Computed values

r2SCAN run on Rh₃SrB₂ in #191 finished: elastic tensor component C11 = 344 GPa, elastic tensor component C12 = 134 GPa, elastic tensor component C13 = 105 GPa, elastic tensor component C33 = 399 GPa, elastic tensor component C44 = 94.4 GPa